First-principles data

crystal, symmetry, case, theory, remark, result
Cr0.25Sc0.75N, No. 225, disordered solid solution, r²SCAN, -, mean abs. μ_spin in Cr spheres 2.38 Bohr magnetons
BaSe8Zr4, No. 166, -, r2SCAN+rVV10, -, ρλ along the worst axis 411 ×10⁻¹⁶ Ω m²
Fe3S2Sn2, No. 166, -, r²SCAN, -, interband imaginary permittivity ε″ at 0.5 eV 9.2; interband imaginary permittivity ε″ at 0.75 eV 12; interband imaginary permittivity ε″ at 1 eV 21; interband imaginary permittivity ε″ at 1.25 eV 22; interband imaginary permittivity ε″ at 1.5 eV 19; interband imaginary permittivity ε″ at 2 eV 19
Ca4Cu3Ga, No. 25, -, r²SCAN, -, ρλ along the worst axis 28.0 ×10⁻¹⁶ Ω m²
Fe6GeMn6Si3, No. 166, -, r²SCAN, -, average Bader charge of Mn 0.39 e; average Bader charge of Fe -0.24 e; average Bader charge of Ge -0.33 e; average Bader charge of Si -0.18 e
Al2Br7K, No. 14, -, r2SCAN + SOC, -, spin splitting ΔEVB 0.00 meV; VB spin-splitting coefficient α 0.00 eV Å; spin-splitting energy ΔE (CB) 0.00 meV; conduction-band spin-splitting coefficient α 0.00 eV Å
wolframite-type scandium orthoniobate, No. 13, -1% strain applied along the [001] axis, GGA-PBEsol, -, wavenumber of the lowest-lying optical phonon at the Brillouin zone centre (negative if imaginary) 137.2 cm^-1; average ε∞ 5.464; directionally averaged long-wavelength refractive index 2.338
TiNbFe2, P4/mmm, -, r²SCAN, -, magnetic moment 0.4 μB per atom
Rb2MgCl2Br2, I4/mmm, -, r²SCAN, -, effective mass of electrons 0.38 mₑ
Al2O14P4Sr, No. 2, electron carriers, r2SCAN + SOC, -, Seebeck coefficient α for a doping density of 1e+18/cm³ at 900 K -582 uV/K; Seebeck coefficient α for a doping density of 1e+19/cm³ at 900 K -384 uV/K; Seebeck coefficient α for a doping density of 1e+20/cm³ at 900 K -196 uV/K; Seebeck coefficient α for a doping density of 1e+21/cm³ at 900 K -60 uV/K
Sn3Te4, No. 221, -, HSE, -, ρ 6.29 g/cm^3; energy relative to competing phases 176 meV per atom
VHfCN, R3m, "+1.5% uniaxial strain along [1-100], other dimensions held", rev-vdW-DF2, -, density of states within about 0.2 eV of the Fermi energy 0.471 states/eV per atom; ⟨vF⟩ 3.830 10⁵ m/s
CuNb2Te4, No. 6, -, r²SCAN, -, real relative permittivity (n² − k²) at 633 nm 10; Im(ε) at 633 nm 8.0
Se62Ge25In13 glass, -, -, r2SCAN+rVV10, a learned potential made the glass, mass density 4.772 g/cm^3; elastic modulus 24.718 GPa; mean number of nearest neighbours 3.012; mean bond distance 2.513 Å; energy of formation ΔEf -0.320 eV per atom
GaSiS3, P-31m, -, HSE, -, ion-clamped dielectric constant 6.46; index of refraction 2.54; birefringence magnitude 0.621; reflectance R (hν < Eg) 0.190; electronic contribution to the polarizability 15.4 Å³ per formula unit
TiN(001) on top of W5Si3-type Mo5Si3(101), -, -, r2SCAN+rVV10, -, "separation work 2.88 J/m²; effective work of adhesion min(W_sep, 2γ_metal) 2.88 J/m²; Young's contact angle 52 degrees; interface distance d_int 1.74 Å"
NV3Zn3, No. 227, -, r²SCAN, -, electron occupation of the 3d subshell per vanadium atom 4.0; centre of gravity of the occupied V 3d states with respect to the Fermi energy -1.99 eV; electron occupation of the 3d subshell per zinc atom 9.9; centre of gravity of the occupied Zn 3d states with respect to the Fermi energy -7.82 eV; electron occupation of the 2p subshell per nitrogen atom 4.2; centre of gravity of the occupied N 2p states with respect to the Fermi energy -5.92 eV
HfTe, No. 187, "gap: HSE06, wavelength: 365, period: 100, width: 30, height: 150", an index that was given by hand, with an index that was given by hand, 365 nm extinction ratio as a wire-grid polarizer 24.0 dB; wire grid polarizer transmission (365 nm) 66 %; film refractive index at 365 nm 2.59; optical constant k of the film at 365 nm 1.93
AlMn2Si3Sn3, No. 107, -, r²SCAN, -, ρ 6.02 g/cm^3; energy relative to competing phases 141 meV per atom; cohesive energy 3.80 eV per atom; Fermi-level density of states 0.37 per eV per atom
NiPbH6, R-3m, -, r²SCAN, -, average volume per atom 9 A^3/atom
(001)-oriented monoclinic silicon diphosphate surface, No. 14, "O-terminated, with P beneath, from the bulk band edges", r²SCAN, -, surface electron affinity 4.2 eV
Ga2InMg8, No. 12, -, r²SCAN, -, G-modulus 18.7 GPa; Young's modulus E 49.3 GPa; negative ratio of transverse to axial strain 0.32; ρ 3.20 g/cm^3; bulk modulus 44.7 GPa; AU 0.58
orthorhombic InGaN2(100) [wurtzite (11-20)] covered by cubic YH2(110), -, -, r2SCAN+rVV10, this method failed a lab check: work of separation, ideal work of separation (W_sep) 1.57 J/m²
Co2CuTi3, No. 123, -, optPBE-vdW, -, density of states within about 0.4 eV of the Fermi energy 1.242 states/eV per atom; spin polarization near the Fermi level 9.88 %; maximum local spin moment 0.651 Bohr magnetons